Simulation summary

We ran r2SCAN meta-GGA on cubic Ta4Ni2C (space group Fd-3m) and found that its conventional cell volume (112 atoms) is 1567 Å³ and its volume per atom is 13.99 Å³.